DFT results

compound, symmetry, system, method, result
rhombohedral K2ZrB2O6, R-3m, evaluated at temperature T = 300 K, r2SCAN meta-GGA, median speed (heat carriers along the worst direction) 2.2 km/s; median lifetime (heat carriers along the worst direction) 5.4 ps
suzukiite (VBaSi2O7), -, evaluated at temperature T = 600 K, r2SCAN+U, median speed (heat carriers along the best direction) 2.7 km/s; median lifetime (heat carriers along the best direction) 3.5 ps
monoclinic Sr2S2O7, Cm, evaluated at temperature T = 300 K, r2SCAN meta-GGA, median speed (heat carriers) 2.5 km/s
PSe, P21/c, at 300 K, r2SCAN+rVV10, median speed (heat carriers along the worst direction) 0.85 km/s; median lifetime (heat carriers along the worst direction) 12 ps
CoMn4O8, C2/m, at 300 K, r2SCAN+U, median speed (heat carriers along the best direction) 3.2 km/s; median lifetime (heat carriers along the best direction) 5.2 ps
hexagonal AlGaTe2, P-6m2, evaluated at temperature T = 600 K, r2SCAN+rVV10, median speed (heat carriers along the worst direction) 1.5 km/s; median lifetime (heat carriers along the worst direction) 48 ps
monoclinic CaAsP, Pm, evaluated at temperature T = 300 K, r2SCAN meta-GGA, median speed (heat carriers along the best direction) 2.2 km/s; median lifetime (heat carriers along the best direction) 5.6 ps
Lu(SeO3)Cl, Pnma, at 300 K, r2SCAN meta-GGA, median speed (heat carriers along the best direction) 2.1 km/s; median lifetime (heat carriers along the best direction) 7.1 ps
trigonal IrMgAgF6, P-31c, evaluated at temperature T = 300 K, r2SCAN meta-GGA, median speed (heat carriers along the best direction) 1.3 km/s; median lifetime (heat carriers along the best direction) 5.4 ps
AcOBr, P4/nmm, at 300 K, r2SCAN meta-GGA, median speed (heat carriers along the best direction) 1.6 km/s; median lifetime (heat carriers along the best direction) 11 ps
ortho-II YBCO6.5, -, evaluated at temperature T = 300 K, r2SCAN meta-GGA, median speed (heat carriers along the worst direction) 1.9 km/s; median lifetime (heat carriers along the worst direction) 7.4 ps
rhombohedral Pb2O3 (lead sesquioxide), R-3, evaluated at temperature T = 300 K, r2SCAN+rVV10, median speed (heat carriers along the worst direction) 0.82 km/s; median lifetime (heat carriers along the worst direction) 18 ps
rhombohedral MgSb2Te4, R-3m, evaluated at temperature T = 300 K, r2SCAN+rVV10, median speed (heat carriers along the worst direction) 0.83 km/s; median lifetime (heat carriers along the worst direction) 32 ps
orthorhombic InScTe3, Cmc2_1, evaluated at temperature T = 600 K, r2SCAN+rVV10, median speed (heat carriers along the worst direction) 1.1 km/s; median lifetime (heat carriers along the worst direction) 30 ps
monoclinic PdNiS4, C2/c, evaluated at temperature T = 300 K, r2SCAN+rVV10, median speed (heat carriers along the worst direction) 1.5 km/s; median lifetime (heat carriers along the worst direction) 28 ps
trigonal HgMgSe2, P3m1, evaluated at temperature T = 300 K, r2SCAN+rVV10, median speed (heat carriers along the worst direction) 1.3 km/s; median lifetime (heat carriers along the worst direction) 41 ps
Ni2PdO4, Cmmm, at 300 K, r2SCAN+U, median speed (heat carriers along the best direction) 2.9 km/s; median lifetime (heat carriers along the best direction) 8.5 ps
monoclinic ZnCa2SbAs, P2_1/m, evaluated at temperature T = 300 K, r2SCAN+rVV10, median speed (heat carriers along the best direction) 1.8 km/s; median lifetime (heat carriers along the best direction) 8.6 ps